We ran r²SCAN+U+rVV10 on Cl₅FeMnRb in C2/c and found that its average manganese spin moment with its induced spin polarisation included is 5 Bohr magnetons and its average iron spin moment with its induced spin polarisation included is 4 Bohr magnetons. When SrNi2Rh3 in P6/mmm is calculated with r2SCAN, the average nickel spin moment with its induced spin polarisation included is 0.41 Bohr magnetons. We ran r2SCAN on Ca2RhO4 in Pbam and found that its average rhodium spin moment with its induced spin polarisation included is 1 Bohr magnetons. When NiO₆RuSr₂ in I4/m is calculated with r2SCAN, the average nickel spin moment with its induced spin polarisation included is 1.97 Bohr magnetons and the average ruthenium spin moment with its induced spin polarisation included is 2.01 Bohr magnetons.